Ge1 In1 Te3 [R-3], temperature: 390, grain: 20 / Boltzmann equation in r2SCAN+rVV10 (remark: relaxed again to a c axis 7% shorter than its try's) / isotropic average of the lattice thermal conductivity tensor at 390 K (Boltzmann transport, r2SCAN meta-GGA): 1.35 W/m-K / lowest directional κL at 390 K (r2SCAN, phonon BTE): 0.56 W/m-K / ratio of maximum to minimum directional lattice thermal conductivity at 390 K from the Boltzmann transport equation with the r2SCAN functional: 3.11 / r2SCAN BTE mode-averaged phonon linewidth normalized by frequency at 390 K: 3.63 % / fractional contribution of intermode tunnelling to κph at T = 390 K from the phonon Boltzmann equation in r2SCAN: 8.17 % / r2SCAN-BTE mean phonon thermal conductivity κph at 390 K with 20 nm grains: 0.655 W/m-K